Compound	Space group	Theory	Remark	Photon energy at which an insulator's absorption reaches 5 per μm by DMFT [eV]	Absorption coefficient at 633 nm by DMFT [per μm]	Reflectance at 633 nm by DMFT [%]	Solar absorptance of an insulator's 200 nm film by DMFT [%]
rhombohedral Fe5NbP6O24	R3	PBEsol+DMFT at 600 K with no U on the anions	with a gap that is probably too wide	3.3	0.6	10	14